r²SCAN gives Zn2TeF8 [C2/m] a unit cell volume (22 atoms) of 288.2 Å³ and a volume per atom of 13.10 Å³. PBEsol predicts that B2 NiAl [Pm-3m] has a unit cell volume of 23.54 Å³ and a number of formula units Z of 1. LDA gives cubic TiO2 [Fm-3m] a volume of the conventional unit cell of 106.2 Å³ and a number of atoms in the cell of 12. r²SCAN+D3(BJ)-ATM gives Ti2SiGeO8 [I-4m2] a unit cell volume (24 atoms) of 240.6 Å³ and a volume per atom of 10.02 Å³. r²SCAN+rVV10 gives GdAg2 [Imma] a volume of the conventional unit cell of 261.4 Å³, a number of formula units Z of 4 and a volume per atom of 21.78 Å³. MACE-MPA-0 (machine-learned potential) predicts that RbAu2PSe4 [I222] has a cell volume of 497.3 Å³, a number of atoms in the cell of 16 and a volume per atom of 31.08 Å³. PBE predicts that LaLuO3 [P21/m] has a conventional cell volume (Z = 2) of 146.0 Å³ and a volume per atom of 14.60 Å³. r²SCAN gives BaGa2O4 [Imm2] a conventional cell volume (28 atoms) of 448.0 Å³. PET-OMAD-S (machine-learned potential) gives YZnGa2 [P4/nmm] a unit cell volume of 154.6 Å³ and a number of formula units Z of 2. r²SCAN predicts that LiGe [I41/amd] has a unit cell volume of 376.6 Å³ and a number of atoms in the cell of 24. r²SCAN+D3(BJ) gives SiS2-type BeCl2 a unit cell volume of 259.1 Å³, a number of formula units Z of 4 and a volume per atom of 21.59 Å³. PBE predicts that CsAgCl2 [Cmcm] has a conventional cell volume of 504.8 Å³ and a number of formula units Z of 4. LDA predicts that HfV2S4Se2 [P-3m1] (remark: doubtful) has a volume of the conventional unit cell of 163.3 Å³, a number of atoms in the cell of 9 and a volume per atom of 18.15 Å³. MEAM (force field) predicts that Cr3Mn4 [I4/mmm] has a volume of the conventional unit cell (Z = 2) of 171.4 Å³. HSE06 gives CaAl2Te4 [I422] a unit cell volume of 443.2 Å³ and a number of formula units Z of 2. SG4 gives Cs2Na3LiP2 [Pm] a unit cell volume (8 atoms) of 236.6 Å³.